First-principles data

monoclinic Cs<sub>2</sub>TlBiBr<sub>6</sub> (P2<sub>1</sub>/c) by r2SCAN+rVV10 → volume of the conventional unit cell 794.2 Å³, number of atoms in the cell 20
orthorhombic HoFeB<sub>4</sub> (Pbam) by DFT-r2SCAN → volume of the conventional unit cell (Z = 4) 226.8 Å³, volume per atom 9.450 Å³
FeSi4 (Fmmm) by DFT-HSE06 → volume of the conventional unit cell (Z = 4) 277.4 Å³, volume per atom 13.87 Å³
rhombohedral Ba<sub>2</sub>ZnSeO<sub>6</sub> (R-3m) by DFT-HSE06 → volume of the conventional unit cell (hexagonal axes) 790.9 Å³, number of formula units Z 6, volume per atom 13.18 Å³
antiperovskite Ho<sub>3</sub>InN by DFT-r2SCAN → volume of the conventional unit cell (5 atoms) 108.0 Å³, volume per atom 21.60 Å³
triclinic AlClIBr (P1) by vdW-DF3-opt1 → volume of the conventional unit cell (Z = 2) 226.5 Å³
Fe5Sb2Te2 (P42/m) by DFT-r2SCAN → volume of the conventional unit cell 351.2 Å³, number of formula units Z 2
CdMgPtSb (F-43m) by DFT-PBEsol → volume of the conventional unit cell (16 atoms) 310.6 Å³
orthorhombic Ti<sub>5</sub>In (Cmmm) by DFT-r2SCAN → volume of the conventional unit cell (Z = 2) 213.9 Å³, volume per atom 17.83 Å³
monoclinic GeSi<sub>5</sub> (Cm) by GFN1-xTB (tight binding) → volume of the conventional unit cell (Z = 4) 576.8 Å³
Li2PbSnS2Se2 (P2) by DFT-r2SCAN → volume of the conventional unit cell (Z = 2) 385.1 Å³, volume per atom 24.07 Å³
trigonal SnSTe (P-3m1) by PBE+D3(BJ) → volume of the conventional unit cell (6 atoms) 160.5 Å³
tetragonal CaCo<sub>2</sub>B<sub>2</sub>O (I4/mmm) by DFT-r2SCAN → volume of the conventional unit cell 122.9 Å³, number of formula units Z 2
tetragonal VNiRuGa (I-4m2) by DFT-r2SCAN → volume of the conventional unit cell (Z = 2) 101.4 Å³, volume per atom 12.67 Å³
Hf2(AsO4)2(SO4) (Cc) by DFT-r2SCAN → volume of the conventional unit cell (68 atoms) 1105 Å³
B1 titanium monocarbide by DFT-r2SCAN → volume of the conventional unit cell (8 atoms) 81.04 Å³